Simulation summary

Crystal	Space group	Case	Method	Cleaving energy [J/m²]
GeSb2Se2Te2	No. 160	freestanding sheet, 1 layer	rVV10	0.49
VCrO2Cl2	Pmm2	sheet, 2 layers	rev-vdW-DF2	0.22
InSbTe3	No. 160	freestanding sheet, 3 layers	PBE+D3(BJ)	0.50
ordered PtS0.5Te0.5	No. 160	freestanding sheet, 3 layers	PBE+D3(BJ)	0.98